Computed values

Within r²SCAN, LiSr6Tl (space group I4/mmm) is found to have a heat of formation of -0.15 eV per atom.
Within r2SCAN+rVV10, KBa2AsO (space group P4/mmm) is found to have a heat of formation of -1.70 eV per atom.
Within r2SCAN+rVV10, BaPuBr4 (space group C2/c) is found to have a heat of formation of -2.22 eV per atom.
Ti5Ga2P2 (space group Cmce) was studied in r²SCAN, where its heat of formation equals -0.86 eV per atom.
WB2 (space group Pmmn) was studied in RPA@r2SCAN, where its heat of formation equals -0.34 eV per atom.
Li(XeF2)3(AsF6) (space group P2_1) was studied in r2SCAN+rVV10, where its heat of formation equals -1.59 eV per atom.
Within PET-OMat-S+D3(BJ) (machine-learned potential), AgAuIn2Te4 (space group I-42m) is found to have a heat of formation of -0.17 eV per atom.
AgPbOBr (space group P4/nmm) was studied in r2SCAN+rVV10, where its heat of formation equals -0.78 eV per atom.